[PBE+U] Mn₄FeVO₈ (space group C2/m, No. 12): unit cell volume = 669.8 Å³, number of atoms in the cell = 56